{"formula": "InNbSeS", "sg": "No. 156", "xc": "DFT-r2SCAN", "In-site Vzz [×10²¹ V/m²]": 3.34, "asymmetry parameter of the electric field gradient at In": 0.00, "modulus of the indium nuclear quadrupole coupling e²Qq/h [MHz]": 62.3, "max. NQR freq. (In) [MHz]": 10.4, "Nb-site Vzz [×10²¹ V/m²]": -4.83, "asymmetry parameter of the electric field gradient at Nb": 0.00}
{"formula": "CdCN3H6Br3", "sg": "C2/c", "xc": "r²SCAN+rVV10 and r²SCAN", "dimensionless Fröhlich coupling strength for electrons": 3.67, "polaronic binding energy of a conduction electron [meV]": 102, "polaron effective mass m*p (electron) [mₑ]": 1.1, "average ħω_LO [meV]": 26}
{"formula": "AuZrPO5", "sg": "No. 15", "xc": "TM", "remark": "doubtful: it includes the strain energy of another functional's geometry", "ΔHf [eV/atom]": -2.2}
{"formula": "SrRhO", "sg": "P42/mmc", "xc": "optB88-vdW", "remark": "doubtful: it includes the strain energy of another functional's geometry", "ΔHf [eV/atom]": -1.5}
{"formula": "In2AlN3", "sg": "No. 186", "xc": "HSEsol", "calculated smallest direct band-gap energy Eg,dir [eV]": 1.60, "mass per unit volume [g cm⁻³]": 6.14}
{"formula": "Cs3Ca2PaSe6", "sg": "No. 12", "xc": "r²SCAN+rVV10", "shortest Pa–Se bond length [Å]": 2.79, "shortest Ca–Se bond length [Å]": 2.97, "shortest Cs–Se bond length [Å]": 3.54}
{"formula": "L12 Pt3Pb", "sg": "No. 221", "case": "hole carriers", "xc": "r²SCAN + SOC", "remark": "The undoped crystal's own electrons and holes change the coefficient by 10 μV/K or more up to 10²¹ per cm³ at 300 K, up to 10²¹ at 600 K and up to 10²¹ at 900 K, and the second set's often at heavier doping and lower temperature too. Those values hang on the overlap, and on giving electrons and holes the same relaxation time. HSE06 gives these bands no gap", "thermoelectric power (TEP) at 300 K with doping of 1e+18 per cubic centimetre [μV/K]": 29, "thermoelectric power (TEP) at 300 K with doping of 1e+19 per cubic centimetre [μV/K]": 29, "thermoelectric power (TEP) at 300 K with doping of 1e+20 per cubic centimetre [μV/K]": 30, "thermoelectric power (TEP) at 300 K with doping of 1e+21 per cubic centimetre [μV/K]": 32}
{"formula": "BaVAs2O8", "sg": "No. 14", "xc": "r²SCAN+U", "elastic modulus c11 [GPa]": 72.7, "elastic modulus c12 [GPa]": 27.6, "elastic modulus c13 [GPa]": 26.6, "elastic modulus c22 [GPa]": 85.9, "elastic modulus c23 [GPa]": 42.4, "elastic modulus c33 [GPa]": 110}
{"formula": "BaLa2Rh9", "sg": "R-3m", "xc": "DFT-r2SCAN", "density of electronic states at εF [per eV per atom]": 0.97}
{"formula": "Li2In2GeS6", "sg": "No. 9", "case": "hole carriers", "xc": "HSE06 + SOC", "thermoelectric power (TEP) at 600 K with doping of 1e+18 per cubic centimetre [μV/K]": 683, "thermoelectric power (TEP) at 600 K with doping of 1e+19 per cubic centimetre [μV/K]": 486, "thermoelectric power (TEP) at 600 K with doping of 1e+20 per cubic centimetre [μV/K]": 295, "thermoelectric power (TEP) at 600 K with doping of 1e+21 per cubic centimetre [μV/K]": 135}
{"formula": "Ca2ZrTiSi2O10", "sg": "P-1", "xc": "PBE0", "calculated energy band gap [eV]": 5.8}
{"formula": "K2BaTa2O7", "sg": "I4/mmm", "xc": "DFT-HSE06", "lattice constant a [Å]": 4.007, "unit-cell parameter c [Å]": 22.02, "mass per unit volume [g cm⁻³]": 6.474, "mean NN distance [Å]": 2.157, "shortest center-to-vertex distance in the O coordination polyhedron [Å]": 1.836, "distance from oxygen to the furthest atom in its first coordination sphere [Å]": 2.167}
{"formula": "Cu2MgSiTe4", "sg": "No. 121", "case": "(110) slab, a half-occupied layer of Cu termination above Te, from the bulk band edges", "xc": "r²SCAN+rVV10", "CBM depth below vacuum [eV]": 4.2}
{"formula": "CaPdAu", "sg": "No. 74", "xc": "DFT-r2SCAN", "total DOS at the Fermi energy calculated with SOC [per eV per atom]": 0.28}
{"formula": "TlInPaBr6", "sg": "No. 163", "xc": "r²SCAN+rVV10", "Br-site Vzz [×10²¹ V/m²]": -8.29, "asymmetry parameter of the electric field gradient at Br": 0.62, "modulus of the bromine nuclear quadrupole coupling e²Qq/h [MHz]": 61.9, "max. NQR freq. (Br) [MHz]": 32.9}
{"formula": "Cs3RbTe2", "sg": "No. 115", "xc": "DFT-PBEsol", "electron effective mass [mₑ]": 0.31}
{"formula": "RbNbTeO6", "sg": "No. 74", "xc": "r²SCAN shifted to the HSE06 gap", "n∞": 1.94, "high-frequency dielectric constant": 3.77, "refractive index at 589 nm": 1.99, "Δn(λ → ∞)": 0.117, "optical birefringence at 589 nm": 0.137, "νd": 25}
{"formula": "Li6Mg3Tl", "sg": "No. 11", "xc": "DFT-r2SCAN", "Bader partial charge averaged over Li sites [e]": 0.84, "Bader partial charge averaged over Mg sites [e]": -0.93, "Bader partial charge averaged over Tl sites [e]": -2.23}
{"formula": "Li16Ta2ON8", "sg": "No. 148", "xc": "r²SCAN shifted to the HSE06 gap", "n∞": 2.10, "high-frequency dielectric constant": 4.39, "refractive index at 589 nm": 2.16, "Δn(λ → ∞)": 0.013, "optical birefringence at 589 nm": 0.017, "νd": 23}
{"formula": "beta-NiB4O7", "case": "double counting: following, kelvin: 600", "xc": "r²SCAN+DMFT at 600 K", "magnetic-ion character at the poorer band edge in DMFT, set to 0 if gapless or if a wide band determines the gap [%]": 69}
{"formula": "P21/m TiS3(001) on Ia-3 In2O3(100)", "xc": "r²SCAN+rVV10", "W_sep [J m-2]": 0.351, "shortest interfacial contact distance [Å]": 1.58, "interface dipole [eV]": -0.504}
{"formula": "Sr2CoSbO6", "sg": "P21/c", "xc": "r²SCAN+U", "Sr-site Vzz [×10²¹ V/m²]": -2.75, "asymmetry parameter of the electric field gradient at Sr": 0.93, "modulus of the strontium nuclear quadrupole coupling e²Qq/h [MHz]": 20.3, "max. NQR freq. (Sr) [MHz]": 3.13, "Co-site Vzz [×10²¹ V/m²]": 13.8, "asymmetry parameter of the electric field gradient at Co": 0.02}
{"formula": "La2Pt4Ga3Sn", "sg": "P-4m2", "xc": "DFT-r2SCAN", "total DOS at the Fermi energy calculated with SOC [per eV per atom]": 0.53}
{"formula": "Mn2CoSn3", "sg": "No. 65", "xc": "DFT-r2SCAN", "mass per unit volume [g cm⁻³]": 7.54}
{"formula": "CdCN2", "sg": "R-3m", "case": "+1.2% shear strain between [11-20] and [1-100]", "xc": "PET-OMAD-S (machine-learned potential)", "lowest zone-centre optic mode frequency (negative when imaginary) [cm^-1]": 189.8}
{"formula": "PtAg5", "sg": "No. 8", "xc": "DFT-r2SCAN", "elastic modulus c44 [GPa]": 33.0, "elastic modulus c55 [GPa]": 43.8, "elastic modulus c66 [GPa]": 29.3, "elastic modulus c15 [GPa]": -13.8, "elastic modulus c25 [GPa]": 9.4, "elastic modulus c35 [GPa]": 6.8}
{"formula": "Ba2SrThTe7", "sg": "No. 44", "xc": "r²SCAN+rVV10", "lattice thermal conductivity along the a axis at 300 K from the Boltzmann transport equation with r2SCAN [W m-1 K-1]": 0.63, "κL along b at 300 K (r2SCAN, phonon BTE) [W m-1 K-1]": 0.47, "lattice thermal conductivity κL in the c direction at 300 K from the phonon BTE with the r2SCAN functional [W m-1 K-1]": 0.52, "phonon mean free path at 50% cumulative lattice thermal conductivity at 300 K (BTE, r2SCAN) [nm]": 9.1, "isotope-pure κph at T = 300 K, averaged over directions (BTE, r2SCAN) [W m-1 K-1]": 0.54, "four-phonon contribution to the total scattering rate of heat-carrying phonons at 300 K (BTE, r2SCAN) [%]": 17.8}
{"formula": "orthorhombic perovskite TbFeO3", "xc": "r²SCAN+U", "shortest Fe–O bond length [Å]": 2.01, "shortest Tb–O bond length [Å]": 2.25}
{"formula": "Pr6Fe13Bi", "sg": "No. 140", "xc": "DFT-r2SCAN", "smallest iron–iron separation d_min [Å]": 2.44, "shortest Pr–Fe bond length [Å]": 3.07, "shortest Pr–Bi bond length [Å]": 3.43}
{"formula": "InPa2Se6", "sg": "No. 12", "xc": "r²SCAN+rVV10", "magnetization M [μB per atom]": 0.0}
{"formula": "CaLa3Y3Se8", "sg": "R-3m", "xc": "r²SCAN+rVV10", "small-sphere absorption in water over the 400–700 nm range [μm²/μm³]": 9.3, "small-sphere absorption in water over the 700–1350 nm range [μm²/μm³]": 29}
{"formula": "LaSiBO5", "sg": "No. 144", "case": "Al_Si center", "xc": "r²SCAN with HSE06 band edges", "remark": "further charges may be stable", "E(-1/0) - E_VBM [eV]": 1.22, "E_CBM - E(-1/0) [eV]": 5.96}